DFT results

compound & symmetry & case & method & remark & result \\
\hline
Cs$_{2}$PuBr$_{4}$ & I4/mmm, no. 139 & - & r2SCAN+rVV10 & - & magnetization M 0.86 μ_B/atom \\
Ba3SrNb2O9 & P-3m1 & +2.4% uniaxial strain along [11-20] & MACE-MPA-0 (machine-learned potential) & - & strain energy per atom 3.729 meV/atom; uniaxial tensile stress (negative in compression) 3.005 GPa \\
Sc$_{5}$NbGa$_{6}$ & C2/m, no. 12 & - & r²SCAN & - & B$_{0}$ 91 GPa \\
Ca$_{5}$YPt$_{6}$ & Cmmm, no. 65 & - & r²SCAN & - & volume 20.9 A^3/atom \\
Sc2TiN3 & P-3m1 & spin-orbit: if heavy & r²SCAN & - & ρ(300 K) for 8 nm × 8 nm wire (r2SCAN, SOC-corrected where applicable) 33.4 μΩ cm \\
LaAl$_{2}$(10-12) surface & P6/mmm, no. 191 & - & r²SCAN & - & electron work function 3.10 eV \\
half-Heusler TiFeTe & - & - & r²SCAN & - & softest optical mode frequency at q = 0 (negative if unstable) 235.2 cm^-1; ε$_{∞}$ (isotropic average) 19.22; Tr(κ$_{L}$)/3 at 300 K 24.60 W m⁻¹ K⁻¹; directionally averaged lattice thermal conductivity at 300 K without isotope scattering 26.20 W m⁻¹ K⁻¹; zero-frequency electronic refractive index (directional average) 4.384; n$_{e}$ − n$_{o}$ 0.000 \\
O3-NaRhO$_{2}$ & R-3m, no. 166 & Ca substitutional on Na ($\mathrm{Ca_{Na}}$) & r2SCAN with HSE06 band edges & further charges may be stable & free-to-bound emission linewidth at 300 K (hole capture in charge state 0) 0.55 eV \\